| Crystal | Space group | Case | Functional | Zero-phonon transition energy for hole capture by the q = 0 defect [eV] | Franck–Condon relaxation energy on hole trapping by the 0 charge state [eV] | Mean phonon energy of the q → q + 1 hole-capture transition with q = 0 [meV] | Classical energy barrier for hole capture by multiphonon emission at charge 0 [eV] | Photoluminescence peak energy for radiative recombination of a valence-band hole with the defect in charge state 0 [eV] |
|---|---|---|---|---|---|---|---|---|
| C₂H₉BKN | No. 14 | v_B defect | r2SCAN+rVV10 with HSE06 band edges | 2.87 | 0.64 | 141 | 1.92 | 2.22 |